First-principles data

- ordered In0.5Al0.5P0.5As0.5 [P-4m2]: GFN1-xTB (tight binding) cell volume 191.3 Å³, number of atoms in the cell 8, volume per atom 23.91 Å³
- HfCdNAs [R-3m]: PBEsol unit-cell volume (hexagonal axes, 24 atoms) 425.0 Å³
- Ga4C [P-43m]: LDA volume of the unit cell (Z = 1) 75.46 Å³
- HfPtGa [P-6m2]: mBEEF volume of the unit cell (3 atoms) 49.14 Å³